DFT results

r2SCAN predicts that CuAu2F12 [C2/c] has a magnetization of 0.061 T.